| Compound | Space group | Functional | Result |
|---|---|---|---|
| La2SI2 | #166 | r2SCAN+rVV10 | volume of the conventional unit cell (hexagonal axes, Z = 3) 510.7 Å³ |
| HfZr2CN2 | #156 | DFT (PBE) | cell volume V 73.79 Å³; number of formula units Z 1; volume per atom 12.30 Å³ |
| TiMo3N4 | P2/m | DFT (PBE) | cell volume (Z = 1) 79.75 Å³; volume per atom 9.969 Å³ |
| SrAl2H2 | #164 | PET-OMAD-S (machine-learned potential) | volume of the conventional unit cell 79.80 Å³; number of atoms in the cell 5 |
| Hf2SnC | R3m | HSE06 hybrid DFT | cell volume V (hexagonal axes) 208.5 Å³; number of atoms in the cell 12; volume per atom 17.37 Å³ |
| ZrIr6Zn5 | Cmmm | r2SCAN meta-GGA | unit-cell volume 341.0 Å³; number of atoms in the cell 24; volume per atom 14.21 Å³ |
| Al2NP | #160 | PBE+D3 | unit cell volume (hexagonal axes) 182.5 Å³; number of atoms in the cell 12; volume per atom 15.21 Å³ |
| ilmenite-type ZnSnO3 | R-3 | DFT-LDA | volume of the conventional unit cell (hexagonal axes, Z = 6) 333.2 Å³ |
| InLiO | #123 | PET-MAD-S 1.6 (machine-learned potential) | unit cell volume (3 atoms) 39.61 Å³ |
| Ca5Pt4 | #12 | MACE-MPA-0 (machine-learned potential) | unit cell volume 437.8 Å³; number of formula units Z 2 |
| BeHgZn2S4 | #160 | MACE-MPA-0 (machine-learned potential) | volume of the unit cell (hexagonal axes, 24 atoms) 486.3 Å³; volume per atom 20.26 Å³ |
| NbCoNi2 | #123 | r2SCAN meta-GGA | cell volume (Z = 1) 47.60 Å³; volume per atom 11.90 Å³ |